## Bi$_3$Mg$_4$K$_2$Cs$_2$Sb (space group I4mm)
r2SCAN meta-GGA results
volume of the conventional unit cell (24 atoms): 876.0 Å³

## RuCa$_3$C$_4$ (space group C2/m)
r2SCAN meta-GGA results
unit cell volume (16 atoms): 254.4 Å³

## ReMoV$_2$ (space group Fm$\bar{3}$m)
r2SCAN meta-GGA results
unit-cell volume (Z = 4): 224.2 Å³

## AuAl (space group Pnma)
SevenNet-0 (machine-learned potential) results
remark: doubtful: it relaxed to a cell whose proportions differ from the given one's by over 8%
conventional cell volume (Z = 4): 141.8 Å³

## WTa$_3$LaO$_{12}$ (space group Pm)
r2SCAN meta-GGA results
cell volume (17 atoms): 238.9 Å³
volume per atom: 14.05 Å³

## Ca$_2$LiNSe (space group P4/mmm)
PBEsol+D3 results
cell volume V (Z = 1): 88.90 Å³

## Ga$_3$NAs$_2$ (space group I$\bar{4}$m2)
r2SCAN meta-GGA results
unit-cell volume (Z = 2): 221.0 Å³

## BiSc$_2$NaO$_6$ (space group R3)
SevenNet-0 (machine-learned potential) results
unit-cell volume (hexagonal axes, Z = 3): 394.9 Å³
volume per atom: 13.16 Å³

## I$_2$Br (space group P1)
rVV10 results
conventional cell volume: 244.4 Å³
number of atoms in the cell: 6
volume per atom: 40.74 Å³

## Zn$_2$Zr$_3$O (space group P4$_1$32)
revTPSS results
unit cell volume: 380.6 Å³
number of atoms in the cell: 24

## Mn$_2$SrF$_6$ (space group C2/m)
DFT (PBEsol) results
remark: not the ground state
conventional cell volume: 280.1 Å³
number of atoms in the cell: 18

## Al$_5$P$_3$BiSb (space group R3m)
r2SCAN meta-GGA results
cell volume V (hexagonal axes): 727.7 Å³
number of formula units Z: 3
volume per atom: 24.26 Å³

## Rb2KNbO8 (space group I-42m)
DFT (PBEsol) results
unit cell volume: 382.2 Å³
number of formula units Z: 2

## L21-AlNi$_2$Ti
DFT-LDA results
cell volume V: 192.1 Å³
number of formula units Z: 4

## BiSbSe$_2$Te (space group P2$_1$/m)
r2SCAN+D3(BJ) results
unit cell volume: 300.6 Å³
number of atoms in the cell: 10
volume per atom: 30.06 Å³

## ZrGaAuO$_4$ (space group P4/nmm)
r2SCAN meta-GGA results
unit cell volume: 216.3 Å³
number of atoms in the cell: 14

## VTa$_2$CN$_2$ (space group Pm)
r2SCAN meta-GGA results
unit cell volume: 65.24 Å³
number of formula units Z: 1

## Ca$_4$GeP (space group P4/mmm)
HSE06 hybrid DFT results
unit cell volume: 172.4 Å³
number of atoms in the cell: 6

## In$_2$PAs (space group P3m1)
GFN1-xTB (tight binding) results
conventional cell volume: 109.0 Å³
number of formula units Z: 1
volume per atom: 27.25 Å³

## Bi$_6$Te$_3$S$_5$ (space group Cm)
r2SCAN+D3(BJ) results
conventional cell volume: 822.2 Å³
number of atoms in the cell: 28
volume per atom: 29.36 Å³

## PtIrTi$_6$ (space group Pm$\bar{3}$)
SevenNet-l3i5 (machine-learned potential) results
unit cell volume: 127.6 Å³
number of atoms in the cell: 8
volume per atom: 15.96 Å³

## MoPt (space group P4/mmm)
PET-OMAD-S (machine-learned potential) results
volume of the conventional unit cell: 29.70 Å³
number of atoms in the cell: 2

## Hf$_3$ScC$_2$O$_2$ (space group P3m1)
DFT (PBEsol) results
unit cell volume: 96.22 Å³
number of formula units Z: 1
volume per atom: 12.03 Å³

## MoBaO$_4$ (space group I4$_1$/amd)
PET-OMAD-S (machine-learned potential) results
unit cell volume: 453.3 Å³
number of formula units Z: 4